Computed values

Crystal & Space group & Functional & Remark & Result \\
\hline
Si$_2$Te$_3$S & C2 & DFT (LDA) & doubtful: it includes the strain energy of another functional's geometry & E$_{mix}$ (ref. SiS$_2$ and SiTe$_2$, both I$\bar{4}$2d) 23.14 meV/atom \\
K$_2$MgC$_2$O$_6$ & R$\bar{3}$m & evGW0@r2SCAN & - & computed largest eigenvalue gap in the neighborhood of the Fermi level 8.070 eV; computed energy separation between the highest filled and lowest empty states 8.070 eV \\